Compound; Symmetry; System; Method; Result
P-Ti₃AlC; -; (001) plane strained biaxially by -2.25%; r2SCAN; "density 4.339 g/cm³; mean distance to the nearest neighbour 2.219 Å; shortest distance from Ti to its first shell of neighbours 2.037 Å; longest distance from Ti to its first shell of neighbours 2.106 Å; strain normal to the (001) plane 1.067 %"
lithium beryllium phosphate; #82; -; r2SCAN; "density 2.67 g/cm³; cohesive energy 5.55 eV/atom"
RbRh2As2; I4/mmm; -; r2SCAN+rVV10; "density 6.63 g/cm³; energy above competing phases -124 meV/atom; cohesive energy 4.41 eV/atom; states at Fermi level 0.29 per eV per atom"
NaZrTe₂; #166; -; r2SCAN; "density 5.44 g/cm³; energy above competing phases 14 meV/atom; cohesive energy 3.93 eV/atom; states at Fermi level 0.53 per eV per atom"
Li₂SrMgP₂; #10; -; r2SCAN; "density 2.68 g/cm³; energy above competing phases 26 meV/atom; cohesive energy 3.26 eV/atom"
SrFeGe₂O₆; #15; -; r2SCAN+U; "density 4.98 g/cm³; energy above competing phases -6 meV/atom"
Mn₂SnSe₂S₂; #65; -; r2SCAN; "density 5.00 g/cm³; energy above competing phases 54 meV/atom; cohesive energy 3.72 eV/atom"
BiTeF; R3m; -; r2SCAN+rVV10; "density 7.32 g/cm³; cohesive energy 3.20 eV/atom"
Gd3Ag7In2; I4/mmm; -; r2SCAN; "density 9.52 g/cm³; energy above competing phases 21 meV/atom; cohesive energy 3.38 eV/atom; states at Fermi level 0.39 per eV per atom"
V2BO4; Pnma; -; r2SCAN; "density 4.52 g/cm³; energy above competing phases 11 meV/atom; cohesive energy 6.41 eV/atom; states at Fermi level 0.21 per eV per atom"
ZnMnTi2O6; R3; -; r2SCAN; "density 4.95 g/cm³; energy above competing phases 40 meV/atom; cohesive energy 5.82 eV/atom"
BaSrNF; #160; -; r2SCAN; "density 5.15 g/cm³; energy above competing phases 5 meV/atom; cohesive energy 4.39 eV/atom"